Simulation summary

Crystal, Symmetry, Functional, Unit cell volume [Å³], Number of formula units Z, Volume per atom [Å³]
tetragonal In₄Sb₃P, "I4̄2m, No. 121", r²SCAN+rVV10, 514.6, 2, 32.16